DFT results

r²SCAN run on RaRu2O6 (P-31m) finished: volume of the unit cell (Z = 1) = 139.4 Å³
PBE+U run on Cs2CoSe2O6 (C2/m) finished: volume of the unit cell = 404.6 Å³, number of formula units Z = 2
r²SCAN run on MgPt2Si2 (C2/m) finished: conventional cell volume (10 atoms) = 164.8 Å³
r²SCAN run on Cu9Al4 (P-43m) finished: volume of the conventional unit cell = 641.2 Å³, number of formula units Z = 4
HSE06 run on SrYAgSe3 (Cmcm) finished: unit-cell volume (Z = 4) = 618.6 Å³
PBEsol run on CuWO3 (Pm-3m) finished: volume of the unit cell = 57.54 Å³, number of formula units Z = 1
PET-MAD-S 1.6 (machine-learned potential) run on hexagonal close-packed zinc metal (remark: doubtful: it relaxed to a cell whose proportions differ from the given one's by over 8%) finished: unit cell volume = 30.21 Å³, number of atoms in the cell = 2
r²SCAN+U run on CrVO4-type indium orthovanadate finished: cell volume V = 325.4 Å³, number of formula units Z = 4, volume per atom = 13.56 Å³
PBEsol run on Cu2SiSe3 (Cc) finished: unit cell volume (24 atoms) = 487.9 Å³
r²SCAN+rVV10 run on Ba2Bi2O2S3 (C2/m) finished: volume of the unit cell (Z = 2) = 439.4 Å³, volume per atom = 24.41 Å³
r²SCAN+rVV10 run on SiS (silicon(II) sulfide) (Cmcm) finished: cell volume (Z = 4) = 177.4 Å³, volume per atom = 22.18 Å³
r²SCAN run on NbNiRh (Amm2) finished: cell volume = 168.4 Å³, number of formula units Z = 4
r²SCAN run on In2Al2N3As (P3m1) finished: volume of the conventional unit cell = 125.6 Å³, number of atoms in the cell = 8
PBE run on Ti4N4SO (Cm) finished: unit cell volume = 343.4 Å³, number of formula units Z = 2
r²SCAN run on Pb3HgRu4O14 (R-3m) finished: conventional cell volume (hexagonal axes) = 823.0 Å³, number of formula units Z = 3
PBEsol run on KLu2NbO6 (C2/m) finished: volume of the unit cell = 529.5 Å³, number of atoms in the cell = 40